With r²SCAN+rVV10, we obtain for In5Pd (P4/mmm) (uniaxial strain ∥ [110]: -0.75%) a density of states within about 0.2 eV of the Fermi level of 0.351 states/eV per atom, an energy relative to the unstrained cell of 0.221 meV/atom and a uniaxial stress, positive in tension of -0.399 GPa. Calculations on the (100) surface of FePd2Cu (I4/mmm) (9.7 Å film) with r2SCAN meta-GGA yield a density of states within about 0.2 eV of the Fermi level of 0.589 states/eV per atom, a spin polarisation near the Fermi level of -66.69 % and a largest spin moment on one atom of 3.503 μB. Calculations on a (1 1 0) slab of AuURbSe3 (Cmcm) (11.9-Å-thick slab) with DFT-LDA yield a density of states within about 0.2 eV of the Fermi level of 1.468 states/eV per atom, a spin polarisation near the Fermi level of 100 % and a largest spin moment on one atom of 1.946 μB. With DFT (PBEsol), we obtain for SnMg7 (Fm-3m) (remark: doubtful: the k-mesh, or the interpolation on it, may be too coarse) a density of states within about 0.2 eV of the Fermi level of 0.470 states/eV per atom.